First-principles data

PrEu₂TaO₆ (praseodymium europium tantalum oxide) (P2₁/c) by hybrid HSE06, quasi-harmonic to first order, at constant pressure, with the electrons' part, if any → specific heat at constant pressure at 300 K calculated with HSE06 210 J/(mol K)
Cu₃Al IMC by r2SCAN → volume change vs. the unreacted elements -4.10 %, formation enthalpy -78.0 kJ/mol, energy above the convex hull of competing phases -6.0 kJ/mol, modulus of elasticity in tension 142 GPa, bulk elastic modulus 152 GPa, shear modulus G 53 GPa
CoNi4 (I4/m) by PBEsol+DMFT → coefficient of the T-linear term in the electronic heat capacity 128.40 mJ/(mol K²)
Ag3Sn with Ni on 9 of 18 Ag sites by r2SCAN (remark: it fails the test of stability) → volume change vs. the unreacted elements -10.5 %, formation enthalpy -0.00204 eV/atom, energy above the convex hull of competing phases 0.17 eV/atom
Hf₄MnCu intermetallic (P4/mmm), +1% uniaxial strain along [100] by PBEsol+DMFT → coefficient of the T-linear term in the electronic heat capacity 32.958 mJ/(mol K²)
NbMoCo₆ intermetallic (P-6m2) by r2SCAN → distance to the convex hull 87 meV atom⁻¹, energy of cohesion 5.00 eV per atom, electronic DOS g(E_F) 0.38 per eV per atom, band value of the electronic specific heat coefficient 7.12 mJ/(mol K²), calculated density 9.77 g/cm^3
Ta₂NbRh₉ intermetallic (P4/mmm) by r2SCAN → distance to the convex hull 2 meV atom⁻¹, energy of cohesion 6.57 eV per atom, electronic DOS g(E_F) 0.48 per eV per atom, band value of the electronic specific heat coefficient 13.4 mJ/(mol K²), calculated density 13.24 g/cm^3, spin-orbit-corrected formation energy per atom -0.624 eV per atom
Cs₃IBr (P2₁/m) by r2SCAN+rVV10 → distance to the convex hull 76 meV atom⁻¹, energy of cohesion 2.52 eV per atom, electronic DOS g(E_F) 0.21 per eV per atom, band value of the electronic specific heat coefficient 2.45 mJ/(mol K²), calculated density 3.19 g/cm^3, spin-orbit-corrected formation energy per atom -1.464 eV per atom
Sc4NTe3 (Cmmm) by r2SCAN → distance to the convex hull 236 meV atom⁻¹, energy of cohesion 4.78 eV per atom, electronic DOS g(E_F) 0.59 per eV per atom, band value of the electronic specific heat coefficient 11.20 mJ/(mol K²), calculated density 5.49 g/cm^3, spin-orbit-corrected formation energy per atom -1.308 eV per atom
Y2ScAuC (P4/mmm) by r2SCAN → distance to the convex hull 79 meV atom⁻¹, energy of cohesion 5.27 eV per atom, electronic DOS g(E_F) 0.85 per eV per atom, band value of the electronic specific heat coefficient 10.05 mJ/(mol K²), calculated density 6.81 g/cm^3, spin-orbit-corrected formation energy per atom -0.631 eV per atom
SbRuO3 (Pm-3m) by PBEsol+DMFT → coefficient of the T-linear term in the electronic heat capacity 16.500 mJ/(mol K²)
MoOBr₂I₂ (C2/m) by PBEsol+DMFT → coefficient of the T-linear term in the electronic heat capacity 4.884 mJ/(mol K²)
BaCrSn₂F₈ (barium chromium tin fluoride) (P-1) by r2SCAN+U+rVV10 → C_V at 50 K 77 J/(mol K), C_V at 100 K 158 J/(mol K), C_V at 200 K 239 J/(mol K), C_V at 298 K 268 J/(mol K), C_V at 600 K 290 J/(mol K), C_V at 1000 K 296 J/(mol K)
orthorhombic SnZnN₂ (Pna2₁) by harmonic phonons in HSE06 (as a correction to r2SCAN's) → HSE06 vibrational entropy S_vib at 298 K 80.0 J/(mol K), isochoric phonon heat capacity at 298 K (harmonic, HSE06 hybrid functional) 74.8 J/(mol K), first phononic band gap edge ratio ω_top/ω_bottom from HSE06 (1 when there is no gap) 1.63, HSE06 hybrid-functional frequency of the top Gamma-point mode excluding the LO shift 691 cm⁻¹, HSE06 imaginary soft-mode frequency (most negative value, 0 if none) 0 cm⁻¹, lowest HSE06 optical phonon frequency at Γ (negative if imaginary) 105 cm⁻¹
La₃GaAl₃ intermetallic (C2/m) by r2SCAN → distance to the convex hull 60 meV atom⁻¹, energy of cohesion 4.13 eV per atom, electronic DOS g(E_F) 0.51 per eV per atom, band value of the electronic specific heat coefficient 8.40 mJ/(mol K²), calculated density 5.02 g/cm^3
ScMgPdIn intermetallic (F-43m) by r2SCAN → distance to the convex hull 77 meV atom⁻¹, energy of cohesion 3.64 eV per atom, electronic DOS g(E_F) 0.54 per eV per atom, band value of the electronic specific heat coefficient 5.08 mJ/(mol K²), calculated density 6.30 g/cm^3
α-Ti (P6₃/mmc) by PBEsol+DMFT → coefficient of the T-linear term in the electronic heat capacity 2.594 mJ/(mol K²) [measured: Sommerfeld coefficient = 3.3 mJ/(mol K²) (α, A3)]
SrAlNbO₅ (strontium aluminum niobium oxide) (C2/c) by a learned potential, harmonic, on a structure that the potential relaxed and DFT didn't → MLIP ratio of the top to the bottom of the first phonon gap (1 if gapless) 1.08, zero-point vibrational energy (ZPVE) from a machine-learning interatomic potential 72.9 meV atom⁻¹, S_vib (298 K, MLIP) 147.2 J/(mol K)
Sc₈Ni₂Ag intermetallic (C2/m) by r2SCAN → distance to the convex hull 83 meV atom⁻¹, energy of cohesion 4.21 eV per atom, electronic DOS g(E_F) 0.78 per eV per atom, band value of the electronic specific heat coefficient 20.1 mJ/(mol K²), calculated density 4.20 g/cm^3
Pd₆AgSb (palladium silver antimonide) (P4/mmm) by r2SCAN → distance to the convex hull 23 meV atom⁻¹, energy of cohesion 3.98 eV per atom, electronic DOS g(E_F) 0.72 per eV per atom, band value of the electronic specific heat coefficient 13.60 mJ/(mol K²), calculated density 11.4 g/cm^3, spin-orbit-corrected formation energy per atom -0.228 eV per atom
NiPdSe2 (Pnnm) by PBEsol+DMFT → coefficient of the T-linear term in the electronic heat capacity 5.912 mJ/(mol K²)
SrNiPdSi₂ (strontium nickel palladium silicide) (I-4m2) by r2SCAN → distance to the convex hull 53 meV atom⁻¹, energy of cohesion 4.61 eV per atom, electronic DOS g(E_F) 0.57 per eV per atom, band value of the electronic specific heat coefficient 6.70 mJ/(mol K²), calculated density 5.84 g/cm^3
HfRh₇As₂ (hafnium rhodium arsenide) (I4/mmm) by r2SCAN → distance to the convex hull 15 meV atom⁻¹, energy of cohesion 5.63 eV per atom, electronic DOS g(E_F) 0.65 per eV per atom, band value of the electronic specific heat coefficient 15.4 mJ/(mol K²), calculated density 11.4 g/cm^3, spin-orbit-corrected formation energy per atom -0.609 eV per atom
SmPd₃Al₉ intermetallic (R32) by PET-OMat, by thermodynamic integration → melting point predicted by a universal machine-learning interatomic potential 1030 K, heat of fusion by a universal potential 204 kJ/mol, solid-to-liquid volume change predicted by a foundation-model potential -0.4 %